Calculated properties

According to DFT (r2SCAN), NdAuIn (space group P$\bar{6}$2m) has a room-temperature resistivity of 45 μΩ·cm. At the DFT-PBEsol level, Ag3GeS4 (space group I-42m) shows a room-temperature resistivity of 135 μΩ·cm. According to DFT (r2SCAN), Sc2Se (space group P63/mmc) has a room-temperature resistivity of 102 μΩ·cm. According to DFT (r2SCAN), Re3N (space group P-6m2) has a room-temperature resistivity of 14 μΩ·cm. As measured, Ta2C (P-3m1) has a resistivity of 49 μΩ cm (293 K). According to DFT-PBEsol, alpha-Ta2C (space group P-3m1) has a room-temperature resistivity of 15 μΩ·cm. At the DFT-PBEsol level, ScZn$_3$ (space group P6$_3$/mmc) shows a room-temperature resistivity of 22 μΩ·cm. At the DFT (r2SCAN) level, Ag$_2$CuSnS$_4$ (space group I$\bar{4}$) shows a room-temperature resistivity of 58 μΩ·cm. According to DFT-PBEsol, TiPd$_5$Si (space group P4/mmm) has a room-temperature resistivity of 25 μΩ·cm. According to DFT (r2SCAN), cubic Laves phase HoAl$_2$ has a room-temperature resistivity of 33 μΩ·cm. At the DFT (r2SCAN) level, HfTiMoNi (space group P4mm) (at the lattice parameters of HfTiMoPd) shows a room-temperature resistivity of 30 μΩ·cm. As measured, AuSn (P63/mmc) has a resistivity of 11.1 μΩ cm (298 K). At the DFT (r2SCAN) level, yuanjiangite (AuSn) shows a room-temperature resistivity of 12 μΩ·cm. According to DFT (r2SCAN), Ca$_3$InN (space group Pm$\bar{3}$m) has a room-temperature resistivity of 28 μΩ·cm.